Computed values

| formula | symmetry | functional | result |
|---|---|---|---|
| Ta2VWN4 | P3m1 | DFT-PBEsol | unit cell volume 79.46 Å³; number of formula units Z 1 |
| LaNiSn3 | I4mm | r2SCAN+rVV10 | unit cell volume (10 atoms) 237.9 Å³ |
| Fe3Zn | Pm-3m | DFT-r2SCAN | unit cell volume (4 atoms) 48.37 Å³ |
| CmBO3 | P21/m | r2SCAN+rVV10 | unit cell volume 119.0 Å³; number of atoms in the cell 10 |